Simulation summary

[PET-OMat-S (machine-learned potential)] Al5N2P2Sb (I-4m2): unit cell volume = 345.6 Å³, number of atoms in the cell = 20
[r2SCAN meta-GGA] Al3NbMo4 intermetallic (P4/mmm): unit cell volume (8 atoms) = 125.9 Å³